With PBEsol+DMFT, we obtain for CoNiPt₂ (space group P6̄m2) an electronic specific-heat coefficient γ of 84.24 mJ/(mol K²). With r2SCAN+rVV10, we obtain for Cs₂Pt₃Se₄ (space group Fmmm) a CV,m at 50 K of 105.3 J/(mol K), a CV,m at 100 K of 168.3 J/(mol K), a CV,m at 200 K of 207.0 J/(mol K), a CV,m at 298 K of 216.0 J/(mol K), a CV,m at 600 K of 222.3 J/(mol K) and a CV,m at 1000 K of 224.1 J/(mol K). With PBEsol+DMFT at 600 K with a fixed double counting, we obtain for Ti₃GaC₂ MAX phase a magnetic-ion PDOS normalized to the total DOS at the poorer DMFT gap edge (0 when the gap is absent or determined by a wide band) of 0.00 % and an electronic heat capacity coefficient by DMFT of 4.926 mJ/(mol K²). Calculations on NbPt5Zn2 (space group I4/mmm) (-3% biaxial strain in the (001) plane) with PBEsol+DMFT yield an electronic specific-heat coefficient γ of 6.536 mJ/(mol K²). With r2SCAN+rVV10, we obtain for Sn₃Te₂Se (space group Immm) a hull distance of 29 meV per atom, a cohesive energy of 3.34 eV atom⁻¹, an electronic DOS g(EF) of 0.009 per eV per atom, a γ_band of 0.12 mJ/(mol K²), a density of 6.35 g/cm3 and a formation energy with SOC of -0.307 eV atom⁻¹. Calculations on Ca₂ZnGa₆ (space group C2/m) with r2SCAN yield a hull distance of 113 meV per atom, a cohesive energy of 2.87 eV atom⁻¹, an electronic DOS g(EF) of 0.32 per eV per atom, a γ_band of 6.66 mJ/(mol K²) and a density of 5.31 g/cm3. Calculations on SrCaMgBi₂ (space group Cmc2₁) with r2SCAN+rVV10 yield a phonon entropy at 50 K of 39.5 J/(mol K), a phonon entropy at 100 K of 94.0 J/(mol K), a phonon entropy at 200 K of 168.0 J/(mol K), a phonon entropy at 298 K of 215.0 J/(mol K), a phonon entropy at 600 K of 300.5 J/(mol K) and a phonon entropy at 1000 K of 364.0 J/(mol K). Calculations on LaScPd3 (space group P21/c) with r2SCAN yield a hull distance of 61 meV per atom, a cohesive energy of 4.89 eV atom⁻¹, an electronic DOS g(EF) of 0.51 per eV per atom, a γ_band of 6.05 mJ/(mol K²) and a density of 8.35 g/cm3.